DFT results

According to revTPSS, HoNi2Al5 (No. 71) has a volume of the unit cell (16 atoms) of 254.1 Å³ and a volume per atom of 15.88 Å³.
According to r2SCAN meta-GGA, Zr2IrZn16 (R3m) has a volume of the unit cell (hexagonal axes) of 837.3 Å³ and a number of formula units Z of 3.
At the DFT-LDA level, H2S (No. 102) shows a volume of the unit cell of 71.29 Å³ and a number of atoms in the cell of 6.
At the DFT-LDA level, TaPt (Pm-3m) shows a volume of the unit cell of 32.39 Å³ and a number of formula units Z of 1.
According to r2SCAN meta-GGA, PdInF6 (No. 2) has a volume of the unit cell of 108.5 Å³ and a number of atoms in the cell of 8.
At the EAM (force field) level, FeNi4Al3 (No. 65) (remark: not the ground state) shows a volume of the unit cell of 204.5 Å³ and a number of atoms in the cell of 16.
According to r2SCAN meta-GGA, Al2SnTe (No. 122) has a volume of the unit cell of 485.5 Å³, a number of formula units Z of 4 and a volume per atom of 30.35 Å³.
According to DFT-LDA, Na2CdBr3Cl (Amm2) has a volume of the unit cell (14 atoms) of 364.7 Å³.
According to r2SCAN meta-GGA, Mg2Y2Cu (No. 72) has a volume of the unit cell of 483.4 Å³ and a number of atoms in the cell of 20.
At the PET-MAD-S 1.6 (machine-learned potential) level, Cs3KRb2Au3Cl3 (No. 8) shows a volume of the unit cell of 974.0 Å³ and a number of atoms in the cell of 24.
At the r2SCAN+D3(BJ) level, CdTe (No. 62) shows a volume of the unit cell (Z = 4) of 267.4 Å³.
According to r2SCAN0, double perovskite Ba2InTaO6 has a volume of the unit cell (40 atoms) of 562.8 Å³.
At the PET-OMAD-S (machine-learned potential) level, In2AlN3 (No. 119) shows a volume of the unit cell of 163.8 Å³, a number of formula units Z of 2 and a volume per atom of 13.65 Å³.
At the r2SCAN+rVV10 level, K2Li2PuSe4 (No. 12) shows a volume of the unit cell (Z = 2) of 461.0 Å³ and a volume per atom of 25.61 Å³.
At the r2SCAN meta-GGA level, Re7B3 (P63mc) shows a volume of the unit cell of 238.2 Å³ and a number of atoms in the cell of 20.
According to r2SCAN meta-GGA, AlGa3Ge2O10 (No. 8) has a volume of the unit cell of 337.3 Å³ and a number of formula units Z of 2.
At the DFT (PBEsol) level, Cu3Au-type Pt3Pb shows a volume of the unit cell (Z = 1) of 67.34 Å³ and a volume per atom of 16.83 Å³.
According to HSE03, LaTa2Ru3 (No. 123) has a volume of the unit cell of 107.0 Å³, a number of formula units Z of 1 and a volume per atom of 17.84 Å³.
According to DFT (PBEsol), HfNi2P2 (I4/mmm) has a volume of the unit cell (Z = 2) of 125.5 Å³.
At the PET-OMat-S (machine-learned potential) level, InGa4Sb5 (R3m) shows a volume of the unit cell (hexagonal axes, 30 atoms) of 939.6 Å³.
At the DFT-LDA level, CsRb3Au4 (Im-3m) shows a volume of the unit cell of 493.2 Å³ and a number of formula units Z of 2.
According to r2SCAN meta-GGA, RbLiS (No. 129) has a volume of the unit cell (Z = 2) of 141.3 Å³ and a volume per atom of 23.55 Å³.
According to r2SCAN+rVV10, C7H8N2OS (No. 14) has a volume of the unit cell of 741.0 Å³, a number of atoms in the cell of 76 and a volume per atom of 9.750 Å³.
According to r2SCAN meta-GGA, CaY2Sb2Te3 (I4/mmm) has a volume of the unit cell of 484.0 Å³ and a number of formula units Z of 2.
According to r2SCAN meta-GGA, YFeC (No. 139) has a volume of the unit cell (Z = 8) of 399.8 Å³ and a volume per atom of 16.66 Å³.
At the r2SCAN meta-GGA level, Rb2CaThSe4 (No. 10) shows a volume of the unit cell of 261.0 Å³, a number of formula units Z of 1 and a volume per atom of 32.63 Å³.
At the r2SCAN meta-GGA level, C40 VSi2 shows a volume of the unit cell of 112.4 Å³ and a number of atoms in the cell of 9.
At the rVV10 level, Heusler LiPd2Ge (No. 225) shows a volume of the unit cell of 230.6 Å³ and a number of formula units Z of 4.
At the r2SCAN+rVV10 level, C12H16AuNS (No. 2) shows a volume of the unit cell (62 atoms) of 595.8 Å³.
According to DFT (PBEsol), Pb3Tc4O12 (P4/mmm) has a volume of the unit cell (Z = 1) of 237.1 Å³.
According to r2SCAN meta-GGA, MgHf2S4 (No. 10) has a volume of the unit cell of 137.1 Å³ and a number of formula units Z of 1.
According to DFT (PBEsol), VMoIr10 (No. 44) has a volume of the unit cell of 336.6 Å³ and a number of atoms in the cell of 24.